Ga1 Hf1 Pt1 Rh1 (I4̄m2, No. 119) by PBEsol+DMFT → electronic specific heat coefficient 1.124 mJ/(mol K²)
I4 Mo1 O1 (P1, No. 1) by PBEsol+DMFT → electronic specific heat coefficient 6.132 mJ/(mol K²)
Fe1 Ir4 Zn1, (110) film, ~8 Å thick, outermost Fe replaced by Os by PBEsol+DMFT → electronic specific heat coefficient 17.832 mJ/(mol K²)
Co1 Hf2 P1 (Amm2, No. 38) by PBEsol+DMFT → electronic specific heat coefficient 11.076 mJ/(mol K²)
Hf2 Rh2 Zn1 (Immm, No. 71), same cell size and shape as Hf₂Co₂Zn by PBEsol+DMFT → electronic specific heat coefficient 9.755 mJ/(mol K²)
Mo1 Ni2 P2 (P3̄m1, No. 164) by PBEsol+DMFT → electronic specific heat coefficient 2.025 mJ/(mol K²)
C1 Mo2 Sn1 (P6̄m2, No. 187) by PBEsol+DMFT → electronic specific heat coefficient 7.820 mJ/(mol K²)
Co2 Nb1 Te3 (P2₁/m, No. 11) by PBEsol+DMFT → electronic specific heat coefficient 33.498 mJ/(mol K²)